Within r2SCAN with HSE06 band edges, Y2Au deposited on InGaAs2(001) (remark: this method failed its lab check) is found to have an electron barrier of -0.34 eV and a hole barrier of 0.86 eV.

Within r2SCAN+rVV10, C14H10F2N2 [P2_1/c] is found to have a nearest neighbours (C–H) of 1.08 Å, a nearest neighbours (C–N) of 1.29 Å, a nearest neighbours (C–F) of 1.36 Å and a nearest neighbours (C–C) of 1.38 Å.

Ba8Au5Ge [I-4] was studied in r2SCAN, where its nearest neighbours (Ba–Au) equals 3.29 Å and its nearest neighbours (Ba–Ge) equals 3.30 Å.

RbLaHgCl6 [P-31c] was studied in r2SCAN+rVV10, where its quadrupole coupling size (La) equals 5.83 MHz, its highest NQR line (La) equals 1.25 MHz, its field gradient Vzz (Cl) equals 6.87 ×10²¹ V/m², its field gradient's asymmetry (Cl) equals 0.58, its quadrupole coupling size (Cl) equals 13.6 MHz and its highest NQR line (Cl) equals 7.16 MHz.

Cs2Tl3Cl5 [C2/m] was studied in r2SCAN+rVV10, where its mean Bader basin volume (Cs) equals 38.6 Å³, its mean Bader basin volume (Tl) equals 33.6 Å³ and its mean Bader basin volume (Cl) equals 34.8 Å³.

Within HSE06, Mg on Ga's site in CuPt-ordered GaAlAs2 [R3m] is found to have a transition level above valence band (0/-1) of 0.04 eV and a transition level below conduction band (0/-1) of 1.67 eV.

Within r2SCAN, MgZrPt2Bi2 [I-42d] is found to have a mean Bader charge (Mg) of 1.62 e, a mean Bader charge (Zr) of 1.73 e, a mean Bader charge (Pt) of -1.66 e and a mean Bader charge (Bi) of -0.02 e.

CaRh4P2 [P4_2/mnm] was studied in r2SCAN, where its electrons per atom (filled shells, Rh 4d) equals 8.3, its band centre from the Fermi level (filled shells, Rh 4d) equals -2.90 eV, its electrons per atom (filled shells, P 3p) equals 3.6 and its band centre from the Fermi level (filled shells, P 3p) equals -5.08 eV.

Within HSE06, IrBiAs [P2_1/c] is found to have a calculated least direct gap of 0.60 eV, a calculated band gap with spin-orbit coupling of 0.34 eV and a calculated least direct gap with spin-orbit coupling of 0.47 eV.

BaRh12P6 [R-3m] was studied in r2SCAN, where its absorption of a small sphere in water (400 to 700 nm) equals 14 μm²/μm³ and its absorption of a small sphere in water (700 to 1350 nm) equals 6.2 μm²/μm³.

Within r2SCAN and r2SCAN+rVV10, Ag3TaS4 [P-43m] is found to have a largest Pockels coefficient of 0.34 pm/V, a largest n3r of 3.28 pm/V, a largest n3r over the permittivity along the field of 0.67 pm/V and a refractive index of 2.135.

Hf6ZnAs2 [P-62m] was studied in r2SCAN (remark: metallic, and in good metals electrons carry most of the heat), where its bulk over shear modulus equals 1.71, its longitudinal sound speed equals 4.46 km/s, its transverse sound speed equals 2.56 km/s, its mean sound speed equals 2.84 km/s, its Debye temperature equals 316 K and its minimum lattice thermal conductivity equals 0.74 W/(m K).

HfCuP2 [P4/nmm] was studied in r2SCAN, where its unscreened plasma energy of free electrons equals 5.07 eV, its least unscreened plasma energy over polarisations equals 2.95 eV, its lowest plasmon equals 19.62 eV, its sunlight absorbed by an opaque piece equals 46 %, its daylight through a 10 nm film equals 25 % and its width of hyperbolic range equals 0.00 eV.

The (10-17) surface plane of Zr3Ta2N4 [P6_3/mmc] was studied in PBEsol, where its surface energy equals 2.49 J/m².

ScAl7N8 [Cm] was studied in r2SCAN, where its rms displacement at 298 K (N, a) equals 0.062 Å, its rms displacement at 298 K (N, b) equals 0.061 Å and its rms displacement at 298 K (N, c) equals 0.061 Å.

Within r2SCAN+rVV10, C4F6 [R-3m] (remark: doubtful) is found to have a mean electron mass of 4.96 electron masses.